Simulation summary

According to r²SCAN+SOC, hole transport in triclinic Cu2WO4 (#2) (remark: The undoped crystal's own electrons and holes change the coefficient by 10 μV/K or more up to 10¹⁹ per cm³ at 900 K, and the second set's often at heavier doping and lower temperature too. Those values, of which some even have their sign reversed, hang on the gap, and on giving electrons and holes the same relaxation time. r2SCAN usually makes a gap too narrow. HSE06 gives these bands a gap of 2.29 eV; The holes are so heavy that they may hop rather than move in bands, which the calculation assumes) has a (PF/τ)_max (300 K) of 4.6 ×10¹⁰ W/(m K² s), a (PF/τ)_max (600 K) of 4.3 ×10¹⁰ W/(m K² s) and a (PF/τ)_max (900 K) of 4.4 ×10¹⁰ W/(m K² s).
At the r²SCAN+SOC level, conduction-band electrons in monoclinic Li2SnO3 (#15) shows a Seebeck coefficient S at T = 300 K and doping concentration 1e+18 cm⁻³ of -392 μV K⁻¹, a Seebeck coefficient S at T = 300 K and doping concentration 1e+19 cm⁻³ of -202 μV K⁻¹ and a Seebeck coefficient S at T = 300 K and doping concentration 1e+20 cm⁻³ of -63 μV K⁻¹.
According to r2SCAN, monoclinic CaCuP4O12 (#15) has a phonon contribution to the Helmholtz free energy (T = 50 K) of 96 meV per atom, a phonon contribution to the Helmholtz free energy (T = 100 K) of 94 meV per atom, a phonon contribution to the Helmholtz free energy (T = 200 K) of 86 meV per atom, a phonon contribution to the Helmholtz free energy (T = 298 K) of 72 meV per atom, a phonon contribution to the Helmholtz free energy (T = 600 K) of -1 meV per atom and a phonon contribution to the Helmholtz free energy (T = 1000 K) of -149 meV per atom.
According to HSE06, orthorhombic CoPtO4 (#43) has a calculated single-spin-channel band gap of 2.45 eV.
At the r²SCAN+rVV10 level, hexagonal Fe2AlSb (#187) shows a volume per atom of 16.5 Å3/atom.
According to r2SCAN, tetragonal MgPtAuZn (#119) has a Drude plasma energy ħΩ_p of 7.45 eV, an rms band velocity at the Fermi level of 9.01 ×10⁵ m/s, a ρ0 × λ of 9.66 ×10⁻¹⁶ Ω m², a smallest principal plasma frequency of 6.79 eV, a Drude plasma energy (maximum over directions) of 8.61 eV and an electrical resistivity times electron mean free path (ρ·λ) for transport along the best axis of 8.20 ×10⁻¹⁶ Ω m².
At the r²SCAN+rVV10 with HSE06 band edges level, S on O's site in O1-NiO2 (P-3m1) (in equilibrium with the phases into which the crystal would decompose) shows a defect formation energy of the 0 charge state for EF at the valence band edge of 7.42 eV.
At the r2SCAN level, monoclinic Sr2ZrIrO6 (#12) (at 2 GPa) shows a total magnetic moment per atom of 0.10 μB per atom.
According to HSE06, ScAl3N4 (P3m1) (+1% biaxial strain in the (0001) plane) has a calculated E_gap of 4.28 eV.
According to r²SCAN+rVV10, monoclinic PtSnSe4 (#10) (at 600 K) has a median heat-carrier speed in the least thermally conductive direction of 0.86 km s⁻¹ and a median lifetime of the phonons responsible for heat conduction along the hardest heat-flow direction of 27 ps.
According to r²SCAN+rVV10 shifted to the HSE06 gap, monoclinic C3H6N4O3 (#15) has a direct absorption edge (α = 1 μm⁻¹) of 5.89 eV, a calculated blueshift of the absorption onset from the bandgap of 0.02 eV, a direct absorption edge (α = 10 μm⁻¹) of 6.20 eV, a linear absorption coefficient (direct transitions, 589 nm) of 0.00 per μm and an ideal solar cell efficiency for a 0.5 μm thick absorber with direct absorption only of 0.0 %.
At the HSE06 level, Na3AuTe2 (I4132) shows a calculated minimum direct energy gap of 2.990 eV.